## fcc Pt (110) grown on cubic AlP (110)
r2SCAN+rVV10 results
remark: this method failed a lab check: work of separation
W_sep: 3.48 J m-2

## monoclinic Pt5Se4 (001) grown on cubic GaN (100), lattice match 2
r2SCAN+rVV10 results
remark: this method failed a lab check: work of separation
W_sep: 2.02 J m-2